Calculated properties

We ran DFT (r2SCAN) on Al2ScLuO6 (I-42m) and found that its cell volume is 191.3 Å³ and its number of atoms in the cell is 20.

We ran AM05 on RbAu3Se2 (P-3m1) and found that its cell volume (Z = 1) is 182.5 Å³ and its volume per atom is 30.42 Å³.

We ran MEAM (force field) on PtTi (R-3m) and found that its cell volume (hexagonal axes) is 95.48 Å³ and its number of atoms in the cell is 6.

We ran hybrid DFT (HSE06) on xenotime-type dysprosium orthoarsenate and found that its cell volume (24 atoms) is 313.9 Å³.

We ran DFT-PBE on rock-salt RbBr (Fm-3m) and found that its cell volume is 345.3 Å³ and its number of atoms in the cell is 8.

When MoHfGaAlO8 (Cm) is calculated with DFT (r2SCAN), the cell volume (Z = 2) is 293.7 Å³ and the volume per atom is 12.24 Å³.

When CuPt2Y2 (Immm) is calculated with DFT-PBEsol, the cell volume (10 atoms) is 195.8 Å³.

When SnCoNiS4 (P4/nmm) is calculated with r²SCAN+rVV10, the cell volume is 268.5 Å³ and the number of atoms in the cell is 14.

When CrMo2S2Se4 (P3m1) is calculated with LDA+U (remark: not the ground state; doubtful), the cell volume is 168.2 Å³ and the number of atoms in the cell is 9.

When InAl2GaO6 (Cm) is calculated with DFT-PBE, the cell volume is 218.9 Å³ and the number of atoms in the cell is 20.

We ran r²SCAN+U on WCoBO6 (C2) and found that its cell volume is 1496 Å³ and its number of formula units Z is 16.

When Mg7S5Se2 (R-3m) is calculated with DFT-PBEsol, the cell volume (hexagonal axes, 42 atoms) is 762.2 Å³ and the volume per atom is 18.15 Å³.